Simulation summary

According to DFT (r2SCAN), the (20-1) surface of Hf2OsSi2 in C2/m has a work function of 3.78 eV. At the DFT (r2SCAN) level, MgNbZn6 in P4/mmm shows an electron occupation of the 4d subshell per niobium atom of 5.4, a normalized first moment of the occupied Nb 4d projected density of states about EF of -1.76 eV, an electron occupation of the 3d subshell per zinc atom of 10 and a normalized first moment of the occupied Zn 3d projected density of states about EF of -7.39 eV. At the DFT (r2SCAN) level, MnRh2Cu in P4/mmm, no. 123 shows an ε1 at 633 nm of -3.4 and an imaginary part of the dielectric function at 633 nm of 28. According to BEEF-vdW, Rb5CuO2Te in P4/mmm, no. 123 has a strong-absorption edge at α = 10 × 10⁴ cm⁻¹ of 2.387 eV, a reflectance at 589 nm of 15.96 %, an optical constant n at 589 nm of 2.324, an optical extinction coefficient at a wavelength of 589 nm of 0.111, an optical constant n at 193 nm of 0.867 and an optical extinction coefficient at a wavelength of 193 nm of 0.677. At the DFT (LDA) level, Hg2SeS in P-4m2 (1 + 1 superlattice) shows a Hill shear modulus of 14.86 GPa, an isotropic Young's modulus in the Voigt–Reuss–Hill (VRH) scheme of 41.27 GPa, a Poisson's ratio (Voigt–Reuss–Hill average) of 0.389, a polycrystalline longitudinal sound velocity of 3.180 km/s, an aggregate shear-wave velocity VS of 1.356 km/s and a Debye characteristic temperature from elastic data of 153.4 K. According to MACE-MPA-0 (machine-learned potential), Hf2N2Se in Immm, no. 71 (remark: without LO-TO splitting) has a top zone-centre optical mode of 515 cm-1. At the r2SCAN+U+rVV10 shifted to the HSE06 gap level, RbLiMnI4 in I-4 shows a refractive index perpendicular to the c axis at 589 nm of 1.92 and a refractive index n in the crystallographic c direction at λ = 589 nm of 1.81. According to PBEsol+DMFT at 600 K with a fixed double counting, paramagnetic, TiCrGe in Pnma, no. 62 has a paramagnetic DMFT band gap of 0.0 eV, an effective mass enhancement from dynamical mean-field theory of 1.60, a γ per formula unit (DMFT) of 9.0 mJ/(mol K²), an equal-time local moment from DMFT of 2.25 μ_B and a long-lived local magnetic moment (DMFT) of 0.80 μ_B. According to hybrid DFT (HSE06), Rh3IrAl4 in P4/mmm, no. 123 has a frequency of the lowest Γ-point optical mode (negative values denote imaginary frequencies) of 86.25 cm-1. According to hybrid DFT (HSE06), H2Te2O3F4 in Fdd2, no. 43 has a computed energy band gap of 6.15 eV. According to HSE06 with spin–orbit coupling, holes in Li2TiF6 in P42/mnm has a Seebeck coefficient at 600 K and a carrier concentration of 1e+18 cm⁻³ of 754 μV K⁻¹, a Seebeck coefficient at 600 K and a carrier concentration of 1e+19 cm⁻³ of 556 μV K⁻¹, a Seebeck coefficient at 600 K and a carrier concentration of 1e+20 cm⁻³ of 360 μV K⁻¹ and a Seebeck coefficient at 600 K and a carrier concentration of 1e+21 cm⁻³ of 177 μV K⁻¹. At the PET-OMat-S (machine-learned potential) level, TiV2TaSi4 in Pmm2, no. 25 shows a Hill shear modulus of 43.86 GPa, an isotropic Young's modulus in the Voigt–Reuss–Hill (VRH) scheme of 120.5 GPa, a Poisson's ratio (Voigt–Reuss–Hill average) of 0.374, a polycrystalline longitudinal sound velocity of 5.837 km/s, an aggregate shear-wave velocity VS of 2.622 km/s and a Debye characteristic temperature from elastic data of 361.8 K. At the optPBE-vdW level, ordered W0.5Mo0.5Si1.75Ge0.25 in I4mm, no. 107 shows a computed energy band gap of 0.00 eV. According to r2SCAN+rVV10, Cs2CeAg2Te4 in C2/m, no. 12 has an n-type DOS effective mass of 24 m_e, a NC (300 K) of 2.9e+21 per cm³, an E_CB2 − E_CB1 of 0.01 eV, a hole effective mass mp* of 1.1 m_e, a density-of-states mass md* for holes of 3.2 m_e and a hole effective density of states (Nv) at 300 K of 1.4e+20 per cm³. According to PET-OMAD-S (machine-learned potential), TiAgAl2 in P-6m2 has a Hill shear modulus of 65.49 GPa, an isotropic Young's modulus in the Voigt–Reuss–Hill (VRH) scheme of 158.5 GPa, a single-crystal elastic constant C11 of 150.2 GPa, a single-crystal elastic constant C12 of 37.02 GPa, a single-crystal elastic constant C13 of 66.62 GPa and a single-crystal elastic constant C33 of 199.6 GPa. According to DFT (r2SCAN), Al2NbVO8 in Pmma, no. 51 ((001) biaxial strain, ε = -1.2%) has a reciprocal of the direction-averaged inverse hole effective mass of 1.575 m_e. At the DFT (r2SCAN) level, barium zinc oxide (BaZnO2) in P3_121, no. 152 (remark: signs depend on the cell's orientation) shows an EO coefficient r11 of -4.15 pm/V and an EO coefficient r41 of -0.11 pm/V. According to PBEsol with spin–orbit coupling, Hf2Zn in I4/mmm, no. 139 has a superconducting energy gap of 0.083 meV, a λL of 57 nm, a coherence length of 740 nm, an electronic heat capacity coefficient renormalised by electron-phonon coupling of 7.2 mJ/(K² mol of formula units), a total DOS at the Fermi level (both spins) of 0.70 per eV per atom and a Drude plasma frequency of 4.2 eV. At the DFT (r2SCAN) level, CaMgPdGa2 in Imm2, no. 44 shows a L* of 82, a redness (a*) of -1, a CIELAB b* of 4 and a colour coordinate C* (CIELAB) of 4. According to r2SCAN+rVV10, the tetragonal NbAs(101)/zinc-blende ZnTe(110) interface (remark: this method failed a lab check: work of separation) has a work of separation per unit area of 1.28 J/m². According to HSE06+BSE, NaAg2AlF6 in Fm-3m, no. 225 (under 4.5 GPa) has an exciton binding energy (lowest direct state) of 1.982 eV and a n(589 nm) with excitonic effects of 1.592. According to DFT (r2SCAN), EuZn2P2 in P-3m1, no. 164 has a density of states at the Fermi level of 0.13 per eV per atom. According to DFT (r2SCAN), Pd(BF4)F in P4/n, no. 85 has a largest sphere-integrated spin magnetic moment of 1.35 μ_B. At the hybrid DFT (HSE06) level, Na3Sr2F7 in I4/mmm, no. 139 shows a computed minimum direct band gap of 6.06 eV and a computed band gap with SOC of 6.01 eV. According to DFT (r2SCAN), KY2S3 in P-3m1, no. 164 has a reflectivity difference ΔR between polarisations at λ = 633 nm of 41 points, an avg. imaginary dielectric constant from band-to-band transitions (800–2500 nm) of 1.1, a mean absorption cross section per unit volume of a small sphere in water at wavelengths from 700 to 1350 nm of 19.9 μm² per μm³ and a mean absorption cross section per unit volume of a small sphere in water at wavelengths from 400 to 700 nm of 11.8 μm² per μm³. At the WC level, In2GaAsSb2 in Cm, no. 8 shows a computed energy band gap of 0.00 eV. According to SevenNet-l3i5 (machine-learned potential), Mg6ZnGa2 in P-62m, no. 189 has a formation energy of -0.11 eV/atom. According to hybrid DFT (HSE06), Rb2PtTeSe in Imm2, no. 44 has a computed minimum direct band gap of 2.46 eV, a computed band gap with SOC of 1.81 eV and a computed Eg^dir (with SOC) of 2.29 eV. At the DFT (r2SCAN) level, B7N5P2 in I-4m2 (remark: doubtful) shows a reciprocal of the direction-averaged inverse hole effective mass of 0.412 m_e. According to r2SCAN with HSE06 band edges, a substitutional Sr impurity at the Ag site in orthorhombic silver aluminium oxide (Δμ from equilibrium with the host's decomposition products) has a formation energy for EF in the middle of the band gap of 0.67 eV. At the r2SCAN+U shifted to the HSE06 gap level, Co3(P2O7)2 in P-1 shows a refractive index at 589 nm at 36° to the c axis of 1.62, a n(589 nm) at 50° from the b axis of 1.85 and a 589 nm refractive index along an indicatrix axis inclined at 50° to a of 2.67. At the DFT (r2SCAN) level, ScSi4B18C in C2/m, no. 12 shows an n-type DOS effective mass of 0.78 m_e, a NC (300 K) of 1.7e+19 per cm³, an E_CB2 − E_CB1 of 0.08 eV, a hole effective mass mp* of 0.81 m_e, a density-of-states mass md* for holes of 2.3 m_e and a hole effective density of states (Nv) at 300 K of 9e+19 per cm³.